{"formula": "TiIrCo4", "sg": "F-43m, No. 216", "case": "+1.2% uniaxial strain along [001]", "xc": "PBEsol+DMFT", "Sommerfeld coefficient [mJ/(mol K²)]": 88.20}
{"formula": "CaFeO3", "sg": "Pnma", "xc": "r2SCAN+U", "E_hull [meV/atom]": 0.0, "DOS at EF [per eV per atom]": 0.12, "band-structure Sommerfeld coefficient γ_band [mJ/(mol K²)]": 1.40, "ρ [g/cm3]": 4.46}
{"formula": "L12 Mn3Ir", "sg": "Pm-3m, No. 221", "xc": "r²SCAN", "specific heat c at T = 300 K [J/g·K]": 0.269, "electronic contribution to the heat capacity [J/(mol K)]": 1.2}
{"formula": "GaAlN2", "sg": "P3m1", "xc": "GGA-PBEsol", "S_298.15 [J/(mol K)]": 54.00}
{"formula": "ZrTiWTe6", "sg": "P312, No. 149", "xc": "PBEsol+DMFT", "Sommerfeld coefficient [mJ/(mol K²)]": 15.165}
{"formula": "Sr6TeSe3S2", "sg": "C2/m", "xc": "r2SCAN+rVV10", "constant-volume heat capacity at 50 K [J/(mol K)]": 120, "constant-volume heat capacity at 100 K [J/(mol K)]": 224, "constant-volume heat capacity at 200 K [J/(mol K)]": 277, "constant-volume heat capacity at 298 K [J/(mol K)]": 289, "constant-volume heat capacity at 600 K [J/(mol K)]": 296, "constant-volume heat capacity at 1000 K [J/(mol K)]": 299}
{"formula": "Hf4RhZn", "sg": "P4/mmm", "xc": "r²SCAN", "E_hull [meV/atom]": 0.0, "atomisation energy per atom [eV per atom]": 5.83, "DOS at EF [per eV per atom]": 0.56, "band-structure Sommerfeld coefficient γ_band [mJ/(mol K²)]": 7.86, "ρ [g/cm3]": 12.81, "formation enthalpy with spin-orbit coupling [eV per atom]": -0.439}
{"formula": "ZrScCo4Al2", "sg": "P4/mmm, No. 123", "xc": "PBEsol+DMFT", "Sommerfeld coefficient [mJ/(mol K²)]": 29.264}
{"formula": "amorphous Si0.58Ca0.42O1.58", "xc": "r2SCAN+rVV10", "remark": "a learned potential made the glass", "S_vib at T = 300 K [k_B per atom]": 2.03, "phonon zero-point energy [meV/atom]": 88.2}
{"formula": "La2Rh2Au", "sg": "P2/m, No. 10", "xc": "PBEsol+DMFT", "Sommerfeld coefficient [mJ/(mol K²)]": 7.650}
{"formula": "CsMg4Pb2", "sg": "R-3m", "xc": "r²SCAN", "E_hull [meV/atom]": 19, "atomisation energy per atom [eV per atom]": 2.07, "DOS at EF [per eV per atom]": 0.30, "band-structure Sommerfeld coefficient γ_band [mJ/(mol K²)]": 4.97, "ρ [g/cm3]": 4.79, "formation enthalpy with spin-orbit coupling [eV per atom]": -0.199}
{"formula": "TiNbGe", "sg": "P-62m, No. 189", "xc": "PBEsol+DMFT", "Sommerfeld coefficient [mJ/(mol K²)]": 4.851}
{"formula": "Mo3MnB4", "sg": "Pm, No. 6", "xc": "r²SCAN", "E_hull [meV/atom]": 31, "atomisation energy per atom [eV per atom]": 6.09, "DOS at EF [per eV per atom]": 0.35, "band-structure Sommerfeld coefficient γ_band [mJ/(mol K²)]": 6.64, "ρ [g/cm3]": 8.00}
{"formula": "Sr2Zn3In", "sg": "Fmmm, No. 69", "xc": "r²SCAN", "E_hull [meV/atom]": 30, "atomisation energy per atom [eV per atom]": 2.06, "DOS at EF [per eV per atom]": 0.68, "band-structure Sommerfeld coefficient γ_band [mJ/(mol K²)]": 9.60, "ρ [g/cm3]": 5.06}
{"formula": "Sc2Co", "sg": "I4/mcm, No. 140", "xc": "PBEsol+DMFT at 600 K with a fixed double counting", "DMFT magnetic-ion character of the band-edge states (lesser of the two edge values, 0 if there is no gap or a broad band defines it) [%]": 0.00, "electronic heat capacity coefficient by DMFT [mJ/(mol K²)]": 9.36}
{"formula": "MgPd2ZnGa", "sg": "P2_1/m, No. 11", "xc": "r²SCAN", "E_hull [meV/atom]": 40, "atomisation energy per atom [eV per atom]": 3.40, "DOS at EF [per eV per atom]": 0.25, "band-structure Sommerfeld coefficient γ_band [mJ/(mol K²)]": 3.00, "ρ [g/cm3]": 8.24}